When rhenium at the silicon position in amorphous SiO (atomic ratio Si:O = 33.3:66.7) (site average) is calculated with HSE (remark: this method missed its lab check; a learned potential made the glass; HSE06 spreads holes too much in silica), the vertical level above valence band (charge 0 to -1) is 6.96 eV, the vertical level below conduction band (charge 0 to -1) is 0.54 eV, the vertical level above valence band (charge -1 to 0) is 3.80 eV and the vertical level below conduction band (charge -1 to 0) is 3.69 eV. We ran HSE on interstitial Cu in amorphous MgAl2O4 (mean over sites) (remark: this method missed its lab check; a learned potential made the glass; only 2 of 6 sites gave a value) and found that its vertical level above valence band (charge +2 to +3) is -1.49 eV and its vertical level below conduction band (charge +2 to +3) is 6.56 eV. When interstitial boron in amorphous AlHfO (atomic ratio Al:Hf:O = 25:12.5:62.5) (site average) is calculated with HSE (remark: this method missed its lab check; a learned potential made the glass), the vertical level above valence band (charge +2 to +3) is 1.64 eV, the vertical level below conduction band (charge +2 to +3) is 4.04 eV, the vertical level above valence band (charge +2 to +1) is 5.37 eV, the vertical level below conduction band (charge +2 to +1) is 0.30 eV, the vertical level above valence band (charge +1 to +2) is 0.88 eV and the vertical level below conduction band (charge +1 to +2) is 4.85 eV. We ran HSE on the nitrogen self-interstitial in amorphous SiNO (atomic ratio Si:N:O = 40:40:20) (site average) (remark: this method missed its lab check in oxides; a learned potential made the glass) and found that its vertical level above valence band (charge +1 to 0) is 2.75 eV, its vertical level below conduction band (charge +1 to 0) is 1.93 eV, its vertical level above valence band (charge 0 to +1) is -0.21 eV, its vertical level below conduction band (charge 0 to +1) is 4.80 eV, its vertical level above valence band (charge 0 to -1) is 3.80 eV and its vertical level below conduction band (charge 0 to -1) is 0.88 eV. We ran HSE on interstitial chlorine in amorphous ZrAlO (atomic ratio Zr:Al:O = 18.2:18.2:63.6) (site average) (remark: this method missed its lab check; a learned potential made the glass; only 2 of 6 sites gave a value) and found that its vertical level above valence band (charge +1 to 0) is 4.74 eV and its vertical level below conduction band (charge +1 to 0) is 0.28 eV. When silver at the indium position in amorphous InO (atomic ratio In:O = 40:60) (site average) is calculated with HSE (remark: this method missed its lab check; a learned potential made the glass; often inside a band), the vertical level above valence band (charge +1 to 0) is 2.07 eV, the vertical level below conduction band (charge +1 to 0) is 0.05 eV, the vertical level above valence band (charge 0 to +1) is -0.04 eV, the vertical level below conduction band (charge 0 to +1) is 2.22 eV, the vertical level above valence band (charge 0 to -1) is 2.57 eV and the vertical level below conduction band (charge 0 to -1) is -0.46 eV. We ran HSE on Ga vacancy in amorphous Ga2O3 (mean over sites) (remark: this method missed its lab check; a learned potential made the glass; only 2 of 6 sites gave a value) and found that its vertical level above valence band (charge -2 to -1) is 0.38 eV and its vertical level below conduction band (charge -2 to -1) is 3.38 eV. When interstitial Li in amorphous La2Si2O7 (mean over sites) is calculated with HSE (remark: this method missed its lab check; a learned potential made the glass; only 1 of 6 sites gave a value), the vertical level above valence band (charge 0 to +1) is 4.38 eV and the vertical level below conduction band (charge 0 to +1) is 1.78 eV.